{"compound": "MnP-type PdSi", "space_group": "Pnma", "method": "GGA-PBE", "cell volume V [Å³]": 120.4, "number of formula units Z": 4}
{"compound": "Cu4Rh11Nb3", "space_group": "Cmmm", "method": "r²SCAN", "unit cell volume [Å³]": 495.4, "number of atoms in the cell": 36}
{"compound": "Pt5ScSb", "space_group": "P4/mmm", "method": "r²SCAN", "volume of the conventional unit cell (Z = 1) [Å³]": 121.1}
{"compound": "SrTeO4", "space_group": "P21/c", "method": "r2SCAN+rVV10", "unit cell volume [Å³]": 361.0, "number of formula units Z": 4}